formula  space group  case  functional  result
baddeleyite (ZrO2)  -  Sr–Mg defect pair (Sr_Zr–Mg_Zr)  DFT (r2SCAN)  metastable (3-/4-) transition level above the valence band 1.47 eV
ordered Hf0.5Zr0.5O2  Pc  vacancy–Al defect pair (V_O–Al_Zr), modeled as an ordered alloy  hybrid DFT (HSE06)  metastable (2-/3-) triple acceptor level above the valence band 5.28 eV; metastable (2-/3-) triple acceptor level below the conduction band 0.30 eV